compound	symmetry	system	functional	remark	result
C9H13F6N2O2PRu	P1	-	r2SCAN+rVV10	-	average net Bader charge per F atom -0.83 e
SrSn2As2 (11-20) surface	R-3m	8.4 Å film	LDA	-	surface IP 4.09 eV
Mg4Ni	I4/m	-	r²SCAN	-	modulus of elasticity in shear 32.0 GPa; elastic modulus (E) 79.3 GPa; Poisson ratio 0.24; crystal density 2.79 g cm⁻³; K 50.2 GPa; universal anisotropy index (5G_V/GR + KV/KR − 6) 3.5
ordered Rb0.5Cs0.5AgTe	C2/m	-	HSE	-	highest zone-center phonon frequency of the computed cell 138.0 1/cm
CuAu-I In0.5Al0.5As	-	-	r2SCAN+rVV10	-	bulk modulus K 69 GPa
Sb2S3	C2/m	point defect Al_Sb, site 4i at 0.13 0 0.49	r2SCAN+rVV10 with HSE06 band edges	further charges may be stable	(0/-2) defect level above the top of the valence band 1.49 eV; (0/-2) defect level below the bottom of the conduction band 0.12 eV
Cu2WReO6	R-3	-	r2SCAN+U	-	calculated minimum vertical gap between the valence and conduction bands 0.46 eV
Na2AcScTe4	P2/m	-	HSE	-	calculated minimum vertical gap between the valence and conduction bands 1.81 eV; calculated SOC-corrected band gap 1.51 eV; calculated minimum direct band gap with spin-orbit coupling 1.51 eV